First-principles data

We ran rVV10 on InPd₂Au (space group P3m1) and found that its mean atomic volume is 18.4 Å^3/atom.
When ordered Na₀.₅Li₀.₅Cl (space group P4/mmm) is calculated with DFT-PBEsol, the mean atomic volume is 19.3 Å^3/atom.